Task: estimate the DD-r²SCANH with spin-orbit coupling result for tetragonal Ag2 Be1 Ge1 Te4 in #82.
Answer: calculated band gap 0.79 eV